tetragonal ZrPbTe (space group #129) by rev-vdW-DF2 -> unit cell volume 154.1 Å³, number of atoms in the cell 6
RbBiSTe (space group R3m) by DFT-LDA -> unit-cell volume (hexagonal axes, Z = 3) 381.2 Å³, volume per atom 31.77 Å³